When cubic ScNbCo4 (space group F-43m) is calculated with r²SCAN, the E_above_hull is 67 meV atom⁻¹, the E_coh per atom is 5.01 eV per atom, the density of states at the Fermi energy is 0.78 per eV per atom, the bare Sommerfeld coefficient is 11.04 mJ/(mol K²) and the ρ is 7.82 g/cm³.
When monoclinic Bi2In3O8 (space group C2/m) is calculated with r²SCAN, the E_above_hull is 101 meV atom⁻¹, the E_coh per atom is 4.13 eV per atom, the density of states at the Fermi energy is 0.33 per eV per atom, the bare Sommerfeld coefficient is 10.0 mJ/(mol K²), the ρ is 7.81 g/cm³ and the spin-orbit-corrected formation energy per atom is -1.397 eV per atom.
We ran r²SCAN on rhombohedral Sc3Ir4Zn (space group R-3m) and found that its E_above_hull is 14 meV atom⁻¹, its E_coh per atom is 6.16 eV per atom, its density of states at the Fermi energy is 0.36 per eV per atom, its bare Sommerfeld coefficient is 6.80 mJ/(mol K²), its ρ is 12.76 g/cm³ and its spin-orbit-corrected formation energy per atom is -0.880 eV per atom.
We ran r2SCAN+rVV10 on monoclinic Nb3MoSe8 (space group Pm) and found that its E_above_hull is 12 meV atom⁻¹, its E_coh per atom is 4.93 eV per atom, its density of states at the Fermi energy is 0.14 per eV per atom, its bare Sommerfeld coefficient is 3.8 mJ/(mol K²) and its ρ is 6.37 g/cm³.
When monoclinic Sr3Zn2Bi4 (space group C2/m) is calculated with r2SCAN+rVV10, the E_above_hull is 25 meV atom⁻¹, the E_coh per atom is 2.86 eV per atom, the density of states at the Fermi energy is 0.17 per eV per atom, the bare Sommerfeld coefficient is 3.69 mJ/(mol K²), the ρ is 7.26 g/cm³ and the spin-orbit-corrected formation energy per atom is -0.696 eV per atom.
When orthorhombic Ni(NO3)3 (space group Ima2) is calculated with r2SCAN+U, the E_above_hull is 51 meV atom⁻¹, the density of states at the Fermi energy is 0.13 per eV per atom, the bare Sommerfeld coefficient is 3.8 mJ/(mol K²) and the ρ is 1.97 g/cm³.
We ran r²SCAN on tetragonal Ca2FeIr4Si3 (space group P-4m2) and found that its E_above_hull is 0.0 meV atom⁻¹, its E_coh per atom is 5.99 eV per atom, its density of states at the Fermi energy is 0.32 per eV per atom, its bare Sommerfeld coefficient is 7.5 mJ/(mol K²), its ρ is 9.79 g/cm³ and its spin-orbit-corrected formation energy per atom is -0.836 eV per atom.
When monoclinic Sc2InGe (space group P21/m) is calculated with r²SCAN, the E_above_hull is 87 meV atom⁻¹, the E_coh per atom is 4.25 eV per atom, the density of states at the Fermi energy is 0.67 per eV per atom, the bare Sommerfeld coefficient is 6.28 mJ/(mol K²) and the ρ is 5.32 g/cm³.
When orthorhombic Ni2BiAs (space group Pbcm) is calculated with r²SCAN, the E_above_hull is 68 meV atom⁻¹, the E_coh per atom is 3.73 eV per atom, the density of states at the Fermi energy is 0.58 per eV per atom, the bare Sommerfeld coefficient is 5.44 mJ/(mol K²), the ρ is 10 g/cm³ and the spin-orbit-corrected formation energy per atom is -0.088 eV per atom.
We ran r²SCAN on Pt6Cu5Si (space group Cmmm) and found that its E_above_hull is 11 meV atom⁻¹, its E_coh per atom is 5.17 eV per atom, its density of states at the Fermi energy is 0.34 per eV per atom, its bare Sommerfeld coefficient is 9.7 mJ/(mol K²), its ρ is 15.64 g/cm³ and its spin-orbit-corrected formation energy per atom is -0.297 eV per atom.
When rhombohedral Ca3Ni8Zn (space group R3m) is calculated with r²SCAN, the E_above_hull is 45 meV atom⁻¹, the E_coh per atom is 3.86 eV per atom, the density of states at the Fermi energy is 0.69 per eV per atom, the bare Sommerfeld coefficient is 19.4 mJ/(mol K²) and the ρ is 6.39 g/cm³.
We ran r²SCAN on ScCo6P4 (space group P-6m2) and found that its E_above_hull is 22 meV atom⁻¹, its E_coh per atom is 4.89 eV per atom, its density of states at the Fermi energy is 0.07 per eV per atom, its bare Sommerfeld coefficient is 1.8 mJ/(mol K²) and its ρ is 6.99 g/cm³.
We ran r²SCAN on triclinic BaAu6Al4 (space group P1) and found that its E_above_hull is 77 meV atom⁻¹, its E_coh per atom is 3.87 eV per atom, its density of states at the Fermi energy is 0.26 per eV per atom, its bare Sommerfeld coefficient is 6.7 mJ/(mol K²), its ρ is 10.53 g/cm³ and its spin-orbit-corrected formation energy per atom is -0.529 eV per atom.
When HfPt9Zn2 (space group P4/mmm) is calculated with r²SCAN, the E_above_hull is 7 meV atom⁻¹, the E_coh per atom is 5.68 eV per atom, the density of states at the Fermi energy is 0.70 per eV per atom, the bare Sommerfeld coefficient is 19.8 mJ/(mol K²), the ρ is 18.8 g/cm³ and the spin-orbit-corrected formation energy per atom is -0.620 eV per atom.
When Y2Ir4Ga3Al (space group P-4m2) is calculated with r²SCAN, the E_above_hull is 49 meV atom⁻¹, the E_coh per atom is 5.74 eV per atom, the density of states at the Fermi energy is 0.40 per eV per atom, the bare Sommerfeld coefficient is 9.5 mJ/(mol K²), the ρ is 10.97 g/cm³ and the spin-orbit-corrected formation energy per atom is -0.835 eV per atom.
We ran r²SCAN on orthorhombic La6Zn5Ga (space group Cmmm) and found that its E_above_hull is 13 meV atom⁻¹, its E_coh per atom is 3.19 eV per atom, its density of states at the Fermi energy is 1.05 per eV per atom, its bare Sommerfeld coefficient is 29.5 mJ/(mol K²) and its ρ is 6.41 g/cm³.
We ran r²SCAN on Cu5Al (space group P-62m) and found that its E_above_hull is 0.0 meV atom⁻¹, its E_coh per atom is 3.98 eV per atom, its density of states at the Fermi energy is 0.27 per eV per atom, its bare Sommerfeld coefficient is 3.78 mJ/(mol K²) and its ρ is 8.05 g/cm³.
When tetragonal Th4Si2AsSe (space group I4/mmm) is calculated with r2SCAN+rVV10, the E_above_hull is 7 meV atom⁻¹, the E_coh per atom is 6.36 eV per atom, the density of states at the Fermi energy is 0.57 per eV per atom, the bare Sommerfeld coefficient is 10.80 mJ/(mol K²), the ρ is 8.75 g/cm³ and the spin-orbit-corrected formation energy per atom is -1.259 eV per atom.
We ran r2SCAN+rVV10 on tetragonal CaAuBi2 (space group I4/mmm) and found that its E_above_hull is 100 meV atom⁻¹, its E_coh per atom is 3.28 eV per atom, its density of states at the Fermi energy is 0.47 per eV per atom, its bare Sommerfeld coefficient is 4.44 mJ/(mol K²), its ρ is 10.35 g/cm³ and its spin-orbit-corrected formation energy per atom is -0.491 eV per atom.
When tetragonal Mg4Ni3In8 (space group P-4m2) is calculated with r²SCAN, the E_above_hull is 77 meV atom⁻¹, the E_coh per atom is 2.77 eV per atom, the density of states at the Fermi energy is 0.45 per eV per atom, the bare Sommerfeld coefficient is 15.9 mJ/(mol K²) and the ρ is 6.42 g/cm³.
When monoclinic Cs2LaUS4 (space group P2/m) is calculated with r2SCAN+rVV10, the E_above_hull is 4 meV atom⁻¹, the E_coh per atom is 4.99 eV per atom, the density of states at the Fermi energy is 0.07 per eV per atom, the bare Sommerfeld coefficient is 1.36 mJ/(mol K²), the ρ is 5.11 g/cm³ and the spin-orbit-corrected formation energy per atom is -1.961 eV per atom.
We ran r²SCAN on Ni4IrGa5 (space group P4/mmm) and found that its E_above_hull is 53 meV atom⁻¹, its E_coh per atom is 4.36 eV per atom, its density of states at the Fermi energy is 0.38 per eV per atom, its bare Sommerfeld coefficient is 9.0 mJ/(mol K²), its ρ is 10.45 g/cm³ and its spin-orbit-corrected formation energy per atom is -0.364 eV per atom.
When orthorhombic Sc6Ni5Pd (space group Cmmm) is calculated with r²SCAN, the E_above_hull is 7 meV atom⁻¹, the E_coh per atom is 4.83 eV per atom, the density of states at the Fermi energy is 0.64 per eV per atom, the bare Sommerfeld coefficient is 18.0 mJ/(mol K²) and the ρ is 5.80 g/cm³.
When rhombohedral LaAu4Ga2Al (space group R-3m) is calculated with r²SCAN, the E_above_hull is 84 meV atom⁻¹, the E_coh per atom is 3.88 eV per atom, the density of states at the Fermi energy is 0.34 per eV per atom, the bare Sommerfeld coefficient is 6.40 mJ/(mol K²), the ρ is 11.58 g/cm³ and the spin-orbit-corrected formation energy per atom is -0.533 eV per atom.